{"formula": "BaPt", "sg": "No. 63", "xc": "r2SCAN, harmonic, at constant volume", "molar heat capacity at constant volume at 298 K (harmonic, r²SCAN) [J/(mol K)]": 49.4}
{"formula": "SiTe2 (silicon ditelluride)", "sg": "No. 146", "xc": "r2SCAN+rVV10, harmonic, at constant volume", "molar heat capacity at constant volume at 298 K (harmonic, r²SCAN) [J/(mol K)]": 69.0}
{"formula": "HfVSi", "sg": "No. 129", "xc": "r2SCAN, harmonic, at constant volume", "molar heat capacity at constant volume at 298 K (harmonic, r²SCAN) [J/(mol K)]": 65.7}
{"formula": "LiHf3Re2", "sg": "No. 164", "xc": "r2SCAN, harmonic, at constant volume", "molar heat capacity at constant volume at 298 K (harmonic, r²SCAN) [J/(mol K)]": 139.2}
{"formula": "YCoO3", "sg": "Pnma", "xc": "r2SCAN, harmonic, at constant volume", "molar heat capacity at constant volume at 298 K (harmonic, r²SCAN) [J/(mol K)]": 93.5}
{"formula": "CaGaC3", "sg": "No. 166", "xc": "r2SCAN, harmonic, at constant volume", "molar heat capacity at constant volume at 298 K (harmonic, r²SCAN) [J/(mol K)]": 75.0}
{"formula": "BeGaON", "sg": "No. 29", "xc": "r2SCAN, harmonic, at constant volume", "molar heat capacity at constant volume at 298 K (harmonic, r²SCAN) [J/(mol K)]": 62.8}
{"formula": "TlTeF5", "sg": "Pnma", "xc": "r2SCAN+rVV10, harmonic, at constant volume", "molar heat capacity at constant volume at 298 K (harmonic, r²SCAN) [J/(mol K)]": 152.6}
{"formula": "LiPdBi", "sg": "No. 107", "xc": "r2SCAN, harmonic, at constant volume", "molar heat capacity at constant volume at 298 K (harmonic, r²SCAN) [J/(mol K)]": 70.5}
{"formula": "Nd3NiGa10", "sg": "No. 47", "xc": "r2SCAN, harmonic, at constant volume", "molar heat capacity at constant volume at 298 K (harmonic, r²SCAN) [J/(mol K)]": 333}
{"formula": "WO3 (tungstic oxide)", "sg": "No. 197", "xc": "r2SCAN, harmonic, at constant volume", "molar heat capacity at constant volume at 298 K (harmonic, r²SCAN) [J/(mol K)]": 72.4, "measured": "WO3 (P21/c): heat capacity = 73.8 J/(mol K) (298 K)"}
{"formula": "CdInPS", "sg": "No. 156", "xc": "r2SCAN, harmonic, at constant volume", "molar heat capacity at constant volume at 298 K (harmonic, r²SCAN) [J/(mol K)]": 91.6}
{"formula": "Sr2ScNbO6", "sg": "P21/c", "xc": "r2SCAN, harmonic, at constant volume", "molar heat capacity at constant volume at 298 K (harmonic, r²SCAN) [J/(mol K)]": 201}
{"formula": "FePd2Au", "sg": "No. 123", "xc": "r2SCAN, harmonic, at constant volume", "molar heat capacity at constant volume at 298 K (harmonic, r²SCAN) [J/(mol K)]": 95.6}
{"formula": "KMgBi", "sg": "No. 129", "xc": "r2SCAN, harmonic, at constant volume", "molar heat capacity at constant volume at 298 K (harmonic, r²SCAN) [J/(mol K)]": 72.3}
{"formula": "VMo2C2", "sg": "No. 166", "xc": "r2SCAN, harmonic, at constant volume", "molar heat capacity at constant volume at 298 K (harmonic, r²SCAN) [J/(mol K)]": 94.5}
{"formula": "InSbS", "sg": "No. 62", "xc": "r2SCAN+rVV10, harmonic, at constant volume", "molar heat capacity at constant volume at 298 K (harmonic, r²SCAN) [J/(mol K)]": 70.8}
{"formula": "La4O4Se3", "sg": "No. 38", "xc": "r2SCAN+rVV10, harmonic, at constant volume", "molar heat capacity at constant volume at 298 K (harmonic, r²SCAN) [J/(mol K)]": 245}
{"formula": "Al5Se8", "sg": "F-43m", "xc": "r2SCAN+rVV10, harmonic, at constant volume", "molar heat capacity at constant volume at 298 K (harmonic, r²SCAN) [J/(mol K)]": 300}
{"formula": "CaMg2H6", "sg": "No. 162", "xc": "r2SCAN, harmonic, at constant volume", "molar heat capacity at constant volume at 298 K (harmonic, r²SCAN) [J/(mol K)]": 107.1}
{"formula": "modified-fluorite ruthenium oxide (RuO2)", "xc": "r2SCAN, harmonic, at constant volume", "molar heat capacity at constant volume at 298 K (harmonic, r²SCAN) [J/(mol K)]": 52.5, "measured": "RuO2 (P42/mnm): heat capacity = 56.5 J/(mol K) (298 K)"}
{"formula": "Cu2Se", "sg": "P43212", "xc": "r2SCAN, harmonic, at constant volume", "molar heat capacity at constant volume at 298 K (harmonic, r²SCAN) [J/(mol K)]": 71.7, "measured": "Cu2Se (phase not stated): heat capacity = 88.7 J/(mol K) (298 K)"}
{"formula": "ScAg2In4", "sg": "No. 123", "case": "element: Ag, at: R", "xc": "r2SCAN, harmonic, at constant volume", "molar heat capacity at constant volume at 298 K (harmonic, r²SCAN) [J/(mol K)]": 170.1}
{"formula": "Bi2TiO5", "sg": "Cmc21", "xc": "r2SCAN, harmonic, at constant volume", "molar heat capacity at constant volume at 298 K (harmonic, r²SCAN) [J/(mol K)]": 160.8}